Simulation summary

| Compound | Space group | Theory | Remark | Result |
|---|---|---|---|---|
| Sr2LuCr3O8 | P4/mmm | PBE+U | - | total spin moment 0.00 μB/formula unit |
| Na2LiDyCl6 | R3 | DFT (r2SCAN) | 4f moments left out | net moment 0.00 μB/formula unit |
| Sr2TcO4 | I4/mmm | DFT (r2SCAN) | - | magnetic moment per formula unit 0.00 μB |
| TaFeCo2As2 | Pmc2_1 | DFT-PBEsol | another spin order may be lower | net magnetic moment 3.06 μB per formula unit |
| cobalt monogermanide | R-3m | rSCAN | another spin order may be lower | total spin moment 0.54 μB per formula unit |
| Mn3RhTe8 | R-3m | r²SCAN+rVV10 | - | magnetic moment per formula unit 8.78 μB |
| cesium manganese ferrocyanide | Fm-3m | r²SCAN+rVV10 | - | net magnetisation 5.00 μB per formula unit |
| Cs2Ga6Ge3Te14 | P-3m1 | r²SCAN+rVV10 | - | net magnetic moment 0.00 μB per formula unit |
| Ba3SbI3 | Pmmm | r²SCAN+rVV10 | - | net moment per formula unit 0.00 μB |
| CeRu2C2 | Fddd | DFT (r2SCAN) | - | net magnetic moment 0.00 μB per formula unit |
| YNbO3 | Pca2_1 | DFT (r2SCAN) | - | net magnetic moment 0.00 μB per formula unit |
| BaOsF6 | R-3m | PBEsol+SOC | another spin order may be lower | total spin moment 1.46 μB per formula unit |
| Ba3LaRh2O9 | P-3m1 | DFT (r2SCAN) | - | magnetic moment 3.0 μB/formula unit |
| KAlSi3O8 | C2 | r²SCAN0 | - | total spin moment 0.00 μB per formula unit |
| Hf3Te2 | I4/mmm | rev-vdW-DF2 | - | magnetic moment 0.00 μB per formula unit |
| BaLaRuO4 | I4mm | optB88-vdW | another spin order may be lower | magnetic moment 0.61 μB/formula unit |
| Cs3VF6 | I4/m | r²SCAN+rVV10 | - | total spin moment 2.0 μB/formula unit |
| PtCo8 | I4/mmm | hybrid DFT (HSE06) | - | magnetic moment per formula unit 15.91 μB |
| NiSbO4 | I4_1md | rMS-RPBEl | - | total spin moment per formula unit 1.00 μB |
| quaternary Heusler MnCoNiSn | F-43m | DFT (r2SCAN) | - | total magnetic moment per formula unit 5.98 μ_B |
| Y2Mn6O9 | C2/m | r²SCAN+U | - | net magnetisation 0.00 μB per formula unit |
| Sr6GaN5 | P6_3/mcm | hybrid DFT (HSE06) | - | magnetic moment per formula unit 0.00 μB |
| Ti3GeSi2 | Cmcm | DFT (r2SCAN) | - | magnetic moment 0.00 μB/formula unit |
| Fe3CoGa | R-3m | r²SCAN+rVV10 | - | net magnetic moment 9.21 μB/formula unit |